Calculated properties

orthorhombic Be2Co3V in Cmcm, #63
functional: r2SCAN, harmonic
ratio of the lowest phonon gap's upper edge to its lower (1 if there is no gap) by r2SCAN: 1.27
zero-point energy by r2SCAN: 60.9 meV per atom
vibrational entropy at 298 K by r2SCAN: 109.2 J/(mol K)

RhCo in P4/mmm
functional: PBEsol+DMFT
electronic heat capacity coefficient γ: 27.26 mJ/(mol K²)

tetragonal CoMn2 in I4/mmm, #139
functional: r2SCAN meta-GGA
energy above hull: 0.0 meV/atom
cohesive energy: 3.95 eV/atom
states at Fermi level: 0.15 per eV per atom
unenhanced Sommerfeld coefficient: 1.08 mJ/(mol K²)
density: 7.45 g/cm³

trigonal TiSc2Ag2S6 in P-31m, #162
functional: r2SCAN meta-GGA
isochoric heat capacity (50 K): 70 J/(mol K)
isochoric heat capacity (100 K): 151 J/(mol K)
isochoric heat capacity (200 K): 228 J/(mol K)
isochoric heat capacity (298 K): 251 J/(mol K)
isochoric heat capacity (600 K): 268 J/(mol K)
isochoric heat capacity (1000 K): 272 J/(mol K)

monoclinic PtPdAs4 in P21/c, #14
functional: PET-OMAD-S (machine-learned potential)
mean linear thermal expansion coefficient at 300 K: 8.692 10⁻⁶/K
mean Grüneisen parameter at 300 K: 1.570
heat capacity at constant pressure at 300 K: 141.30 J/(mol K)
entropy at 298.15 K: 184.50 J/(mol K)

LaGa2Sn2 in Cmcm
functional: r2SCAN meta-GGA
energy above hull: 119 meV/atom
cohesive energy: 3.62 eV/atom
states at Fermi level: 0.44 per eV per atom
unenhanced Sommerfeld coefficient: 5.20 mJ/(mol K²)
density: 7.05 g/cm³
formation energy with spin-orbit coupling: -0.397 eV/atom

NbCrGa in Amm2
functional: r2SCAN meta-GGA
energy above hull: 127 meV/atom
cohesive energy: 4.41 eV/atom
states at Fermi level: 0.65 per eV per atom
unenhanced Sommerfeld coefficient: 4.59 mJ/(mol K²)
density: 7.88 g/cm³

SrZnIn2Sn in I4mm
functional: r2SCAN meta-GGA
energy above hull: 10 meV/atom
cohesive energy: 2.67 eV/atom
states at Fermi level: 0.21 per eV per atom
unenhanced Sommerfeld coefficient: 2.55 mJ/(mol K²)
density: 6.26 g/cm³
formation energy with spin-orbit coupling: -0.403 eV/atom

tetragonal Ni3CrCa2P4 in P-4m2, #115
functional: r2SCAN meta-GGA
energy above hull: 47 meV/atom
cohesive energy: 4.37 eV/atom
states at Fermi level: 0.37 per eV per atom
unenhanced Sommerfeld coefficient: 8.6 mJ/(mol K²)
density: 4.83 g/cm³

Cu5Sn4 with 4 of 12 Sn atoms replaced by Pb
functional: r2SCAN meta-GGA
volume change on forming from the elements: -5.43 %
heat of formation: 0.0238 eV/atom
energy above competing phases: 0.0545 eV/atom

tetragonal iron palladium (FePd) in P4/nmm, #129
functional: r2SCAN meta-GGA
energy above hull: 8 meV/atom
cohesive energy: 4.50 eV/atom
states at Fermi level: 0.61 per eV per atom
unenhanced Sommerfeld coefficient: 2.90 mJ/(mol K²)
density: 9.82 g/cm³

cubic RuCa2H6 in Fm-3m, #225
functional: r2SCAN, harmonic, at constant volume
harmonic heat capacity at 298 K by r2SCAN: 108.0 J/(mol K)

Ta3NbMn2 in P4/mmm
functional: r2SCAN meta-GGA
energy above hull: 52 meV/atom
cohesive energy: 6.16 eV/atom
states at Fermi level: 0.46 per eV per atom
unenhanced Sommerfeld coefficient: 6.54 mJ/(mol K²)
density: 13.34 g/cm³
formation energy with spin-orbit coupling: -0.047 eV/atom

orthorhombic NiNa2O2 in Cmc21, #36
functional: r2SCAN+U
isochoric heat capacity (50 K): 12.5 J/(mol K)
isochoric heat capacity (100 K): 44.0 J/(mol K)
isochoric heat capacity (200 K): 83.0 J/(mol K)
isochoric heat capacity (298 K): 101.0 J/(mol K)
isochoric heat capacity (600 K): 117.5 J/(mol K)
isochoric heat capacity (1000 K): 122.0 J/(mol K)

an amorphous solid of 10.6% BaO, 42.3% Bi2O3, 47.1% SiO2 by moles
functional: r2SCAN+rVV10
remark: a learned potential made the glass
vibrational entropy at 300 K: 2.92 k_B per atom
zero-point energy: 68.3 meV/atom

orthorhombic ZnMgS2 in Pmn21, #31
functional: r2SCAN+rVV10, harmonic
top of the phonon spectrum by r2SCAN: 416 cm⁻¹
vibrational entropy at 298 K by r2SCAN: 108.8 J/(mol K)
most imaginary phonon (negative, or 0 if there is none) by r2SCAN: 0 cm⁻¹
root-mean-square displacement of Zn along one axis at 0 K by r2SCAN with dispersion forces: 0.04817 Å
mean frequency of Zn's vibrations by r2SCAN: 147 cm⁻¹
mean force constant of Zn by r2SCAN: 109 N/m

Hf4CuAlN2 in P-6m2
functional: r2SCAN meta-GGA
energy above hull: 124 meV/atom
cohesive energy: 6.36 eV/atom
states at Fermi level: 0.39 per eV per atom
unenhanced Sommerfeld coefficient: 7.36 mJ/(mol K²)
density: 11.32 g/cm³
formation energy with spin-orbit coupling: -1.048 eV/atom

hexagonal SnCoMg2 in P63/mmc, #194
functional: PBEsol+DMFT
electronic heat capacity coefficient γ: 7.384 mJ/(mol K²)

tetragonal InTiNi2 in P4/mmm, #123
functional: r2SCAN meta-GGA
energy above hull: 40 meV/atom
cohesive energy: 4.45 eV/atom
states at Fermi level: 0.50 per eV per atom
unenhanced Sommerfeld coefficient: 4.68 mJ/(mol K²)
density: 8.12 g/cm³

monoclinic Zr4SiSb7 in Pm, #6
functional: r2SCAN meta-GGA
energy above hull: 13 meV/atom
cohesive energy: 4.40 eV/atom
states at Fermi level: 0.25 per eV per atom
unenhanced Sommerfeld coefficient: 7.0 mJ/(mol K²)
density: 7.40 g/cm³
formation energy with spin-orbit coupling: -0.628 eV/atom

monoclinic lanthanum diarsenide (LaAs2) in P21/c, #14
functional: r2SCAN+rVV10
vibrational entropy (50 K): 12.9 J/(mol K)
vibrational entropy (100 K): 41.7 J/(mol K)
vibrational entropy (200 K): 84.6 J/(mol K)
vibrational entropy (298 K): 112.8 J/(mol K)
vibrational entropy (600 K): 164.1 J/(mol K)
vibrational entropy (1000 K): 201.9 J/(mol K)

tetragonal MoNbZr in I4mm, #107
functional: PBEsol+DMFT
electronic heat capacity coefficient γ: 9.483 mJ/(mol K²)

tetragonal PtNi8Si4B2 in I-42m, #121
functional: r2SCAN meta-GGA
energy above hull: 0.0 meV/atom
cohesive energy: 5.43 eV/atom
states at Fermi level: 0.34 per eV per atom
unenhanced Sommerfeld coefficient: 11.9 mJ/(mol K²)
density: 8.42 g/cm³
formation energy with spin-orbit coupling: -0.493 eV/atom

cubic AlZnIr2 in Fm-3m, #225
functional: r2SCAN meta-GGA
energy above hull: 8 meV/atom
cohesive energy: 5.50 eV/atom
states at Fermi level: 0.22 per eV per atom
unenhanced Sommerfeld coefficient: 2.08 mJ/(mol K²)
density: 14.73 g/cm³
formation energy with spin-orbit coupling: -0.645 eV/atom

Y6Ru5In in Cmmm
functional: r2SCAN meta-GGA
energy above hull: 31 meV/atom
cohesive energy: 5.24 eV/atom
states at Fermi level: 0.38 per eV per atom
unenhanced Sommerfeld coefficient: 10.8 mJ/(mol K²)
density: 7.77 g/cm³

rhombohedral GaZn6Ag in R-3, #148
functional: r2SCAN meta-GGA
energy above hull: 55 meV/atom
cohesive energy: 1.79 eV/atom
states at Fermi level: 0.25 per eV per atom
unenhanced Sommerfeld coefficient: 4.72 mJ/(mol K²)
density: 7.80 g/cm³

tetragonal Pt5RhNi4 in P4/mmm, #123
functional: r2SCAN meta-GGA
energy above hull: 7 meV/atom
cohesive energy: 5.36 eV/atom
states at Fermi level: 0.99 per eV per atom
unenhanced Sommerfeld coefficient: 23.4 mJ/(mol K²)
density: 16.23 g/cm³
formation energy with spin-orbit coupling: -0.104 eV/atom

trigonal Sb2CuCS2 in P3m1, #156
functional: PBEsol+DMFT
electronic heat capacity coefficient γ: 4.878 mJ/(mol K²)

orthorhombic SnCu in Pnma, #62
functional: r2SCAN meta-GGA
energy above hull: 113 meV/atom
cohesive energy: 3.46 eV/atom
states at Fermi level: 0.30 per eV per atom
unenhanced Sommerfeld coefficient: 1.42 mJ/(mol K²)
density: 8.13 g/cm³
formation energy with spin-orbit coupling: 0.116 eV/atom

ZrCoZn4 in Pmma
functional: r2SCAN meta-GGA
energy above hull: 58 meV/atom
cohesive energy: 2.90 eV/atom
states at Fermi level: 0.39 per eV per atom
unenhanced Sommerfeld coefficient: 5.46 mJ/(mol K²)
density: 7.66 g/cm³

monoclinic CuPd4Sc in C2/m, #12
functional: r2SCAN meta-GGA
energy above hull: 83 meV/atom
cohesive energy: 4.59 eV/atom
states at Fermi level: 0.36 per eV per atom
unenhanced Sommerfeld coefficient: 5.04 mJ/(mol K²)
density: 9.82 g/cm³

monoclinic NbTiO4 in Cm, #8
functional: r2SCAN meta-GGA
energy above hull: 22 meV/atom
cohesive energy: 6.79 eV/atom
states at Fermi level: 0.05 per eV per atom
unenhanced Sommerfeld coefficient: 0.72 mJ/(mol K²)
density: 5.07 g/cm³